Computed values

Formula	Space group	System	Method	Remark	Result
ScHfRu2	Fm-3m, No. 225	-	Meep, on r2SCAN	-	contrast for dense lines and spaces on the mask 90.6 %; two-pitch best-focus delta of the mask 9.9 nm
Zr2TiRh2In3	Amm2, No. 38	-	r²SCAN	-	spectral extent of optical hyperbolicity 0.00 eV; average imaginary part of the interband relative permittivity (800–2500 nm) 44
ordered PbS0.375Se0.125Te0.5	R-3m, No. 166	-	PBEsol	-	lowest ω_opt(Γ) (< 0 if imaginary) 28.79 cm^-1; average lattice thermal conductivity at room temperature 1.198 W/m-K; κ_lat ⊥ c at room temperature 1.095 W/m-K; lattice contribution to the c-axis thermal conductivity at room temperature 1.402 W/m-K; isotopically pure lattice thermal conductivity κ_pure at room temperature, averaged over x, y and z 1.200 W/m-K
MnFe3Co3Pt	Pmm2	+0.8% biaxial strain in the (010) plane	r²SCAN	-	mean atomic volume 12 Å³/atom
amorphous Ni80Si20	-	-	r²SCAN	a learned potential made the glass; some cells are partly ordered	mass density (ρ) 8.11 g/cc
orthorhombic calcium metagermanate perovskite	-	(001) slab, d_slab = 10.5 Å	HSE06	doubtful: it includes the strain energy of another functional's geometry	E_surf 1.2 J/m2
ordered Mg0.5Cd0.5NpO4	Cmmm, No. 65	-	r²SCAN	-	mean atomic volume 13 Å³/atom
Rb2ZnH4	Pnma, No. 62	-	r²SCAN	-	rms atomic displacement of rubidium per Cartesian direction at 298 K 0.158 Å; rms atomic displacement of zinc per Cartesian direction at 298 K 0.135 Å; rms atomic displacement of hydrogen per Cartesian direction at 298 K 0.215 Å
Ta2TiNb3	R-3m, No. 166	-	HSE06	-	lowest ω_opt(Γ) (< 0 if imaginary) 105.8 cm^-1
BaMg3TiN4	Cm, No. 8	600 K	r²SCAN	-	median phonon MFP for thermal transport 9.1 nm; median group speed of heat-conducting phonon modes 3.0 km/s; median phonon lifetime (heat-carrying modes) 3.9 ps
film of Fm-3m ScAs(100) on I-42d AgGaS2(110)	-	-	r2SCAN+rVV10	-	shortest distance across the interface 2.45 Å; interfacial dipole -0.82 eV
TiNb3N4	Pm-3m, No. 221	-	r²SCAN	-	mean atomic volume 10 Å³/atom
non-crystalline In0.11Ge0.33Te0.56	-	-	r2SCAN+rVV10	a learned potential made the glass	mass density (ρ) 5.605 g/cc; E 28.653 GPa; average coordination number Z 3.035; avg. bond length 2.764 Å; ΔE_form -0.042 eV/atom
Pt4SeS3	P-4m2	-	r2SCAN + SOC	The undoped crystal's own electrons and holes change the coefficient by 10 μV/K or more up to 10¹⁸ per cm³ at 600 K and up to 10¹⁹ at 900 K, and the second set's often at heavier doping and lower temperature too. Those values hang on the gap, and on giving electrons and holes the same relaxation time. r2SCAN usually makes a gap too narrow. HSE06 gives these bands a gap of 1.44 eV	intrinsic Seebeck coefficient at room temperature with DOS scattering 307 μV K⁻¹; intrinsic Seebeck coefficient at 600 K with DOS scattering -75 μV K⁻¹; intrinsic Seebeck coefficient at 900 K with DOS scattering -167 μV K⁻¹
Zr3Ni4Bi2Sb2	I-42m	-	r²SCAN	-	hole effective mass mh* in the (001) plane 1.1 m_0; mh* along c 1.2 m_0
Na2PtO3	Fddd, No. 70	600 K	r²SCAN	-	a-axis lattice thermal conductivity of a single 100 nm grain 3.2 W/m-K; lattice thermal conductivity along the b axis within a single 100 nm grain 3.9 W/m-K; κL ∥ c (within one 100 nm grain) 3.7 W/m-K
Sr2IrH5	I4mm, No. 107	ε = +3.6% along [001], all other strain components zero	r²SCAN	-	lowest ω_opt(Γ) (< 0 if imaginary) 108.3 cm^-1
ScWB4	Cmmm, No. 65	temperature: 600, bands: hse06, doping: 20	Boltzmann transport with scattering in proportion to the density of states (r2SCAN's bands fitted to HSE06's, with spin-orbit coupling)	-	thermopower at 600 K for electron doping of 10²⁰ cm⁻³ in the DOS scattering model -67 μV K⁻¹; p-type Seebeck coefficient S (10²⁰ cm⁻³, 600 K, DOS-proportional scattering) -62 μV K⁻¹
Np2Ni2In	P4/mbm	-	r²SCAN	-	electron occupation of the 5s subshell per indium atom 1.0; mean energy of the filled indium 5s states measured from the Fermi level -5.81 eV; electron occupation of the 5p subshell per indium atom 1.9; mean energy of the filled indium 5p states measured from the Fermi level -2.30 eV
ordered Ga0.5Al0.5O	R-3m, No. 166	300 K	r²SCAN	These force constants put the top of the spectrum at 736 cm⁻¹, where frozen waves give 822, so the fit is doubtful	size of cubic forces relative to harmonic forces in per cent for classical thermal motion 13; Γ_4ph as a percentage of Γ_total for heat-carrying phonons 15; coherence contribution to lattice thermal conductivity in percent 0.00
Cs2PdIrO6	P-3m1, No. 164	-	r²SCAN	-	nearest-neighbour Ir–O distance 1.94 Å; nearest-neighbour Pd–O distance 2.02 Å; nearest-neighbour Cs–O distance 3.21 Å
C12H14BiBr5N2	P2_1/c, No. 14	-	r2SCAN shifted to the HSE06 gap + SOC	-	calculated absorption onset energy minus bandgap 0.00 eV; direct optical absorption onset E_onset at 10 μm⁻¹ 2.06 eV; limiting efficiency of a 0.5-micrometre-thick solar cell based on the direct absorption spectrum 20.8 %
2H-tungsten diselenide	P6_3/mmc, No. 194	Fe_W defect	r2SCAN+rVV10 with HSE06 band edges	-	ZPL (h⁺ capture at q = -1) 0.81 eV; lattice relaxation energy for hole capture by the -1 charge state 0.02 eV; PL band maximum ħω_max for radiative capture of a VBM hole in charge state -1 0.79 eV; FWHM at room temperature of the luminescence from hole capture by a centre of charge -1 0.07 eV
MnTaNb2S6	P6_322, No. 182	-	r2SCAN+rVV10	-	mean atomic volume 18 Å³/atom
WMo2Se2S4	P3m1	Se vacancy, site 1a at 0 0 0.59, in the growth that favours it most	r2SCAN+rVV10 with HSE06 band edges	-	formation energy (charge 0, Fermi level at VBM) 1.55 eV; formation energy (charge -1, Fermi level at VBM) 2.83 eV; formation energy (charge -2, Fermi level at VBM) 4.20 eV
Fe(BF4)2	C2/m	-	r2SCAN+U+rVV10	-	distance to the convex hull 27 meV/atom; calculated density 3.06 g/cc
ScHfPd4Si2	Amm2, No. 38	-	r²SCAN	-	R at λ = 450 nm 51 %; R at λ = 550 nm 49 %; R at λ = 633 nm 49 %; R at λ = 650 nm 51 %
Mg3Ti9O20	Cm, No. 8	-	PBEsol	-	average surface energy of the equilibrium crystal shape 0.87 J/m2; fractional area of the dominant set of symmetry-equivalent faces on the Wulff polyhedron 46 %; Wulff shape flatness 1.03; particle elongation (Gibbs–Wulff construction) 1.1; ECS sphericity 0.87; energy of formation for a particle 5 nanometres in size -2.985 eV/atom
bixbyite In2O3	Ia-3	Zr on In's site next to a vacancy of In	HSE06	shallow levels aren't counted	lower limit of the stable charge-state range -2 e
Tl2CuHgCl5	Cmc21	-	r2SCAN+rVV10	-	distance to the convex hull 24 meV/atom; atomization energy per atom 2.75 eV/atom; calculated density 6.09 g/cc; formation energy per atom including spin-orbit coupling -0.916 eV/atom
arsenic pentaselenide	Fdd2, No. 43	-	HSE06	-	calculated energy band gap 2.4 eV
film of P4_2/mnm TaO2(100) on Fm-3m CoSi2(111)	-	-	r2SCAN+rVV10	-	work of interfacial separation 1.36 J/m2; shortest distance across the interface 1.71 Å